Sc$_3$Pd$_2$Ni (P4/mmm), -3% uniaxial strain along [110], other dimensions held; HSE06; electronic DOS in a window of about ±0.2 eV centered on the Fermi energy 0.475 states/eV per atom; uniaxial normal stress (compression negative) -5.920 GPa